Computed values

Formula, Symmetry, Functional, Result
YZnSn, P63/mmc, AM05, density of states within about 0.2 eV of the Fermi level 0.468 states/eV per atom
tetragonal SrEu3Mg4, P4/mmm, PBEsol+U, density of states within about 0.2 eV of the Fermi level 0.806 states/eV per atom; spin polarisation near the Fermi level 7.05 %; largest spin moment on one atom 6.786 μB